lanthanum platinum germanide (LaPt2Ge) [Pnma, #62]
functional: DFT-r2SCAN
La-site Vzz: -7.11 ×10²¹ V/m²
quadrupole asymmetry parameter for lanthanum: 0.69
unsigned quadrupole coupling constant (QCC) of La: 35.4 MHz
highest-frequency La NQR line: 7.20 MHz
Ge-site Vzz: 6.12 ×10²¹ V/m²
quadrupole asymmetry parameter for germanium: 0.45